Simulation summary

We ran r2SCAN+rVV10 with HSE06 band edges on K$_2$Au$_2$SnS$_4$ (P$\bar{1}$) and found that its n-type doping limit below the CBM is 0.66 eV.

We ran r2SCAN with HSE06 band edges on ordered Ga$_{0.5}$Al$_{1.5}$O$_3$ (P$\bar{1}$) and found that its n-type doping limit below the CBM is 0.46 eV.